Computed values

CdMoSeO6 (P2_12_12, #18); r2SCAN+rVV10; cell volume V: 237.4 Å³; number of atoms in the cell: 18
ordered CaCd0.5Zn0.5OS (P3m1, #156); rVV10; cell volume V (8 atoms): 150.5 Å³
TiV2SnO (titanium vanadium tin oxide) (Cmcm, #63); DFT (PBEsol); cell volume V: 276.7 Å³; number of atoms in the cell: 20; volume per atom: 13.83 Å³
V4GaTe8 (vanadium gallium telluride) (F-43m, #216); SevenNet-0 (machine-learned potential); cell volume V (52 atoms): 1428 Å³
Ga3AlSbAs3 (Pmm2); PET-OMAD-S (machine-learned potential); cell volume V: 193.4 Å³; number of atoms in the cell: 8
LaGeBi2 (P4/mmm, #123); DFT (r2SCAN); cell volume V: 113.4 Å³; number of atoms in the cell: 4
MgAgZn intermetallic (P-6m2, #187); WC; cell volume V: 50.96 Å³; number of formula units Z: 1; volume per atom: 16.99 Å³
Co2NiPd5 (P2/m); DFT (PBEsol); cell volume V (Z = 1): 105.6 Å³
NiPtAu2 intermetallic (P4mm, #99); DFT (r2SCAN); cell volume V: 61.20 Å³; number of formula units Z: 1
RuO2 (ruthenium oxide) (Pa-3, #205); DFT (PBEsol); cell volume V (Z = 4): 111.9 Å³
Na2AgAs (sodium silver arsenide) (Cmcm, #63); r2SCAN+rVV10; cell volume V: 354.7 Å³; number of formula units Z: 4; volume per atom: 22.17 Å³
CsLiSnBr4Cl2 (C2, #5); DFT (PBEsol); cell volume V: 626.6 Å³; number of formula units Z: 2
ordered Hf0.5Zr0.5O2 (Pmmn, #59); PET-OMat-S+D3(BJ) (machine-learned potential); cell volume V: 134.0 Å³; number of atoms in the cell: 12
Hf2Ni4ZnAl intermetallic (P-3m1, #164); SevenNet-0 (machine-learned potential); cell volume V (Z = 1): 115.6 Å³; volume per atom: 14.45 Å³
VCoAsTe (P3m1, #156); DFT (r2SCAN); cell volume V: 71.20 Å³; number of formula units Z: 1
La2PdSe4 (lanthanum palladium selenide) (P2_1/c, #14); r2SCAN+rVV10; cell volume V: 351.8 Å³; number of atoms in the cell: 14; volume per atom: 25.13 Å³
TaNbRu2 intermetallic (P4/mmm, #123); PET-OMAD-S (machine-learned potential); cell volume V: 62.23 Å³; number of formula units Z: 1; volume per atom: 15.56 Å³
HfV2Se4 (Imma); DFT (PBEsol); cell volume V (Z = 4): 540.7 Å³
CdSnHg2S4 (cadmium tin mercury sulfide) (Pmmm, #47); DFT (PBEsol); cell volume V: 167.2 Å³; number of atoms in the cell: 8; volume per atom: 20.89 Å³
CsIn2CrF6 (cesium indium chromium fluoride) (Pnnm, #58); r2SCAN+U; cell volume V (Z = 2): 398.0 Å³; volume per atom: 19.90 Å³
Ga6N2P3As (P3m1, #156); MACE-MPA-0 (machine-learned potential); cell volume V (Z = 1): 217.0 Å³
Ba2PbTiO6 (barium lead titanium oxide) (Amm2, #38); hybrid DFT (HSE06); cell volume V (Z = 2): 289.2 Å³; volume per atom: 14.46 Å³
CaAg2AlS4 (calcium silver aluminum sulfide) (I-42m, #121); DFT (PBEsol); cell volume V (16 atoms): 321.5 Å³; volume per atom: 20.09 Å³
SnPtSe4 (tin platinum selenide) (P-3m1, #164); PBE+D3(BJ); cell volume V: 135.2 Å³; number of formula units Z: 1